When C₄CuN₃ [Cc] is calculated with r2SCAN, the unit cell volume (Z = 4) is 662.7 Å³ and the volume per atom is 20.71 Å³.
We ran r2SCAN on B₄CoFe₃Ni₄ [Amm2] and found that its unit cell volume (24 atoms) is 211.7 Å³ and its volume per atom is 8.822 Å³.
We ran HSE06 on AlAs₄CuSi₂ [I4̄2m] and found that its unit cell volume (16 atoms) is 338.4 Å³ and its volume per atom is 21.15 Å³.
We ran HSE06 on SrZnC2O6 [R-3] and found that its volume of the conventional unit cell (hexagonal axes) is 350.8 Å³ and its number of atoms in the cell is 30.
When C₂WZr [P6̄m2] is calculated with MACE-MPA-0 (machine-learned potential), the unit cell volume is 46.38 Å³, the number of formula units Z is 1 and the volume per atom is 11.59 Å³.
When O₅SbTa [Pmmm] is calculated with PBEsol, the conventional cell volume (Z = 2) is 193.3 Å³ and the volume per atom is 13.81 Å³.
We ran optPBE-vdW on Au₅V [P2/m] and found that its cell volume V (6 atoms) is 106.9 Å³ and its volume per atom is 17.82 Å³.
When AsMnO₄ [C2/c] is calculated with r2SCAN+U+rVV10, the volume of the conventional unit cell is 278.2 Å³, the number of formula units Z is 4 and the volume per atom is 11.59 Å³.
We ran r2SCAN+rVV10 on BeSb₂Sn [I4̄2d] and found that its conventional cell volume is 445.0 Å³ and its number of atoms in the cell is 16.
We ran r2SCAN on MgZnO2 [P4/mmm] and found that its cell volume is 38.13 Å³, its number of formula units Z is 1 and its volume per atom is 9.531 Å³.
When NbRh₄Sc [F4̄3m] is calculated with r2SCAN+rVV10, the volume of the unit cell is 375.8 Å³ and the number of atoms in the cell is 24.
When Pt2Ge [I4/mmm] is calculated with r2SCAN+D3(BJ)-ATM, the cell volume (Z = 2) is 98.86 Å³.